Computed values

Li3NbO4 (space group Cmcm) by r2SCAN meta-GGA -> unit cell volume (32 atoms) 374.4 Å³
CsK2InBr4 (space group I4/mmm) by r2SCAN-L -> unit cell volume (Z = 2) 627.9 Å³
V2AuC (space group P6_3/mmc) by r2SCAN meta-GGA -> unit cell volume 98.88 Å³, number of atoms in the cell 8, volume per atom 12.36 Å³
NiB (space group P63/mmc) by PET-OMat-S (machine-learned potential) -> unit cell volume (Z = 2) 34.10 Å³, volume per atom 8.524 Å³
Hf3Nb2Si3 (space group P6_3/mcm) by DFT (PBE) -> unit cell volume 281.6 Å³, number of atoms in the cell 16
LaVF7 (space group P2_1/c) by r2SCAN+U+rVV10 -> unit cell volume (36 atoms) 433.1 Å³
ZrGe2O6 (space group C222) by PET-OMat-S (machine-learned potential) -> unit cell volume 355.8 Å³, number of atoms in the cell 18
Ta2WB4 (space group Immm) by r2SCAN+SOC -> unit cell volume (14 atoms) 141.3 Å³
Rb3ClBr2 (space group Immm) by MACE-MPA-0 (machine-learned potential) -> unit cell volume 490.1 Å³, number of formula units Z 2
Hf2Co17 (space group R-3m) by r2SCAN meta-GGA -> unit cell volume (hexagonal axes, 57 atoms) 680.0 Å³
Na2CdSnO4 (space group P-6m2) by MACE-MPA-0 (machine-learned potential) -> unit cell volume (8 atoms) 123.5 Å³
ZrS2 (space group R-3m) by r2SCAN+D3(BJ) -> unit cell volume (hexagonal axes, 27 atoms) 618.9 Å³